First-principles data

Compound & Space group & Functional & Reflectance at a wavelength of 450 nm [%] & Reflectance at a wavelength of 550 nm [%] & Reflectance at a wavelength of 633 nm [%] & Reflectance at a wavelength of 650 nm [%] \\
\hline
LaSnGe & Cmcm & r²SCAN & 45 & 48 & 51 & 52 \\